{"formula": "V2Ni2PbO8", "sg": "I4_1cd, No. 110", "xc": "r2SCAN+U", "volume of the conventional unit cell [Å³]": 1263, "number of formula units Z": 8}